Computed values

Calculations on PdCuAuAl (space group F-43m) with r2SCAN yield a permittivity at 633 nm (ε1) of -8.9 and a permittivity at 633 nm (ε2) of 3.1. With r2SCAN, we obtain for Dy4Ni13C4 (space group Cmmm) a permittivity at 633 nm (ε1) of -1.2 and a permittivity at 633 nm (ε2) of 20. With r2SCAN, we obtain for BaAuGa (space group P213) a permittivity at 633 nm (ε1) of -0.81 and a permittivity at 633 nm (ε2) of 15. With r2SCAN, we obtain for Y2Zn2Sn (space group P4/mbm) a permittivity at 633 nm (ε1) of 2.7 and a permittivity at 633 nm (ε2) of 23. With r2SCAN, we obtain for La2Mg3Ni2Al (space group Cm) a permittivity at 633 nm (ε1) of -2.1 and a permittivity at 633 nm (ε2) of 26. With r2SCAN, we obtain for CaY2Al (space group Immm) a permittivity at 633 nm (ε1) of 0.26 and a permittivity at 633 nm (ε2) of 15. With r2SCAN, we obtain for Ti2Nb4Mo3 (space group P-3m1) a permittivity at 633 nm (ε1) of -2.3 and a permittivity at 633 nm (ε2) of 24. With r2SCAN, we obtain for ScAg2In (space group Fm-3m) a permittivity at 633 nm (ε1) of -2.9 and a permittivity at 633 nm (ε2) of 16. Calculations on MAB phase Mn2AlB2 with r2SCAN yield a permittivity at 633 nm (ε1) of 2.2 and a permittivity at 633 nm (ε2) of 17. With r2SCAN, we obtain for ordered Sr0.5Ca0.5Zn2 (space group Imm2) a permittivity at 633 nm (ε1) of -7.7 and a permittivity at 633 nm (ε2) of 22. With r2SCAN, we obtain for Ca3PtSn5 (space group P-62m) a permittivity at 633 nm (ε1) of -5.0 and a permittivity at 633 nm (ε2) of 23. Calculations on Sr6ZnIn5 (space group Cmmm) with r2SCAN yield a permittivity at 633 nm (ε1) of -6.9 and a permittivity at 633 nm (ε2) of 11. With r2SCAN, we obtain for Ca5Cu3 (space group P4/mmm) a permittivity at 633 nm (ε1) of -10 and a permittivity at 633 nm (ε2) of 6.0. With r2SCAN, we obtain for Y6Pt2Sn (space group Immm) a permittivity at 633 nm (ε1) of -2.6 and a permittivity at 633 nm (ε2) of 16. With r2SCAN, we obtain for BaRh2Sn3 (space group Cmcm) a permittivity at 633 nm (ε1) of 0.90 and a permittivity at 633 nm (ε2) of 13. With r2SCAN, we obtain for MgPd2Si (space group Pnma) a permittivity at 633 nm (ε1) of -4.6 and a permittivity at 633 nm (ε2) of 17.